Calculations on Sc$_{2}$MoAl$_{2}$Ga in C2/m, no. 12 with LDA yield a DOS within ~0.4 eV of E$_{F}$ of 0.709 states/eV per atom and a Γ-point frequency of the computational cell's topmost phonon branch of 444.6 cm⁻¹.
Calculations on AgSbH2Cl8 in C2/m with r2SCAN+rVV10 yield an electron effective mass m$_{e}$* along the b direction of 1.7 m0, a conduction-band effective mass along a of 4.8 m0 and an electron effective mass perpendicular to the ab plane of 9.4 m0.
With r²SCAN, we obtain for NiHf8Te6 in Pmmn a K of 65.1 GPa.
With r2SCAN with HSE06 band edges, we obtain for Ge on the Ti site in Y$_{4}$Ti$_{3}$GeO$_{14}$ in R$\bar{3}$m, no. 166 (defect formation energy minimized over growth conditions) (remark: further charges may be stable; Its formation energy is below zero at every Fermi level, so either the crystal takes up this defect in bulk, or a competing phase that would limit it isn't listed) a formation energy for E$_{F}$ in the middle of the band gap of -0.13 eV.